Simulation summary

Hf3Zr2N5 [R-3m] by DFT (PBE) -> formation energy -1.69 eV atom⁻¹
Cd(NH3)I2 [R3m] by optB86b-vdW -> formation energy -0.41 eV atom⁻¹